DFT results

Zn4BeS5 (No. 119)
functional: r2SCAN
electron Fröhlich parameter αe: 0.569
electron polaron stabilization energy: 27 meV
electron effective mass including polaronic renormalisation: 0.26 m_0
dimensionless Fröhlich hole–phonon coupling constant: 0.963
polaronic binding energy of a hole: 46 meV
polaron-renormalised hole mass: 0.78 m_0